Calculated properties

Q: What does r2SCAN give for Ca4IrGa12 (Im-3m) (remark: metallic, and in good metals electrons carry most of the heat)?
A: The B/G ratio is 2.12, the longitudinal wave velocity is 4.24 km s⁻¹, the shear-wave speed c$_s$ is 2.28 km s⁻¹, the mean sound speed is 2.54 km s⁻¹, the T$_D$ is 283 K and the κ$_{min}$ is 0.68 W/mK.

Q: What does r2SCAN give for cubic SnCoGe (F-43m)?
A: The bulk elastic modulus is 120 GPa.

Q: What does r2SCAN give for Pd3Te (I-4)?
A: The plasma frequency ω$_p$ is 2.10 eV, the rms band velocity at the Fermi level is 2.92 ×10⁵ m/s, the resistivity–mean free path product (ρλ) is 35.8 ×10⁻¹⁶ Ω m², the minimum plasma frequency is 1.83 eV, the max. plasma freq. is 2.57 eV and the product of resistivity and electron mean free path along the most favourable axis is 24.4 ×10⁻¹⁶ Ω m².

Task: estimate the r2SCAN result for tetragonal MgSrGe (P4/nmm) (remark: without LO-TO splitting).
Answer: highest-frequency Γ mode without LO–TO splitting 278 cm⁻¹

Task: estimate the HSE06 result for trigonal Bi$_2$LaCs$_3$O$_6$ (P-3m1).
Answer: calculated direct band gap 4.07 eV

Q: What does HSE12s give for tetragonal ZnAg$_2$ (I4/mmm)?
A: The min. optical phonon freq. at Γ (imag. as negative) is 90.86 cm⁻¹.

Task: estimate the r2SCAN+rVV10 with HSE06 band edges result for trigonal ZrS$_2$(0001) covered by B2 NdHg(111) (remark: this method failed a lab check: a barrier's change between two metals on one substrate; 4f levels left out).
Answer: φ$_{Bn}$ 0.29 eV and φ$_{Bp}$ 1.38 eV

Task: estimate the r2SCAN result for orthorhombic Ni$_5$B$_{16}$ (Pmma).
Answer: CIELAB lightness L* 73, CIELAB a* 0.00, CIELAB b* (+ yellow, − blue) 3 and CIE 1976 a,b chroma 3

Task: estimate the r2SCAN+rVV10 result for triclinic Rb$_4$H$_4$Te$_2$O$_{10}$·10H$_2$O (P-1).
Answer: heat of formation -1.25 eV atom⁻¹

Q: What does PET-MAD-S 1.6 (machine-learned potential) give for cubic Ir$_4$W$_3$MoZr$_4$Hf$_4$ (P-43m)?
A: The V/N is 17.9 Å^3/atom.

Q: What does PBEsol give for monoclinic Ru$_7$MnSi$_4$ (Cm) (middle impurity pair)?
A: The average DOS within approximately ±0.4 eV of the Fermi level is 0.771 states/eV per atom, the spin polarization near the Fermi level is 0.80 %, the total spin magnetic moment of the cell is 4.888 μ_B, the maximum spin magnetic moment on a single atom is 2.517 μ_B and the pair association energy (negative favors association) is -0.074 eV.

Task: estimate the rMS-RPBEl result for Ag-site W in B11 AgTi (1/16 substitution) (remark: doubtful: it includes the strain energy of another functional's geometry).
Answer: substitution energy E$_{sub}$ 2.31 eV

Q: What does r2SCAN give for monoclinic RhSc$_2$CoTe$_2$ (Pm)?
A: The calculated SOC-corrected minimum direct gap is 0.86 eV.

Q: What does HSE06 give for O_Cl in cubic rubidium hexachloroplatinate (Rb2PtCl6) (Fm-3m)?
A: The (+1/0) charge transition level above the VBM is 0.22 eV and the (+1/0) charge transition level below the CBM is 2.93 eV.

Q: What does vdW-DF3-opt1 give for trigonal ZnCu$_2$Y$_3$Mg$_3$ (P31m)?
A: The average DOS within approximately ±0.4 eV of the Fermi level is 0.787 states/eV per atom.

Task: estimate the r2SCAN result for the 119Sn Mössbauer resonance in tetragonal Sn$_4$ZnPd$_3$Ca$_2$ (P-4m2).
Answer: average isomer shift relative to CaSnO$_3$ or SnO$_2$ 1.81 mm/s

Q: What does PET-OMAD-S (machine-learned potential) give for hexagonal NbSc$_2$B$_6$ (P6/mmm)?
A: The min. optical phonon freq. at Γ (imag. as negative) is 260.6 cm⁻¹.

Task: estimate the r2SCAN result for tetragonal ordered InTe$_{0.5}$S$_{0.5}$ (P4/mmm).
Answer: V/N 26.6 Å^3/atom

Task: estimate the LDA result for RbKNaReO4 (I-4) (remark: doubtful: the cell and its end members may not have kept one structure).
Answer: mixing energy relative to RbK$_2$ReO$_4$ and RbNa$_2$ReO$_4$ in the I-4 structure -11.40 meV per atom

Q: What does DD-RSH-CAM give for tetragonal LiAuF$_4$ (lithium tetrafluoroaurate) (I4/mcm)?
A: The calculated band-gap energy is 7.67 eV.

Q: What does r2SCAN give for VMnNi2 (I4/mmm)?
A: The fractional change in magnetic moment per fractional change in volume is 1.27 and the bulk modulus is 168 GPa.

Q: What does r2SCAN give for rhombohedral VSnSe$_2$ (R-3m)?
A: The heat of formation is -0.62 eV atom⁻¹.

Q: What does r2SCAN+rVV10 give for a film of cubic LaPd$_3$(110) on sillenite-type Bi$_{12}$SiO$_{20}$(110) (remark: this method failed a lab check: work of separation)?
A: The work of separation per unit area is 2.24 J m-2.

Q: What does HSE06 give for monoclinic SrGeMoO$_5$ (C2/c)?
A: The max abs(m) in Mo atomic spheres is 1.05 μ_B.